First-principles data

Crystal, Symmetry, Functional, −ΔE for reaction with Mg(s) [eV per Mg atom], Mass of Mg taken up in step 1 relative to initial sample mass [%]
SrPtIn2, Cmcm, DFT-r2SCAN, 0.48, 4.7